{"compound": "substitutional Mg on the Si site at the GaP/Si(001) interface", "system": "2D concentration of 0.84×10¹⁴ atoms per cm²", "method": "r2SCAN", "interface segregation energy E_seg with respect to bulk Si [eV]": -1.89}
{"compound": "Ag2NiGaF8", "space_group": "Cmmm", "system": "(010) surface, 7.4 Å film", "method": "PBEsol", "remark": "doubtful", "surface energy [J/m^2]": 0.13}
{"compound": "Ba4MgPu3O12", "space_group": "C2/m, #12", "method": "r2SCAN", "V/N [Å3/atom]": 15.9}
{"compound": "PdAu2F8(10-1) surface", "space_group": "P2_1/c, #14", "system": "F termination above AuF2 (out of AuF3), F (out of AuF3) and Pd", "method": "r2SCAN", "out-of-plane displacement of outer fluorine atoms (positive away from the slab centre) [Å]": 0.10}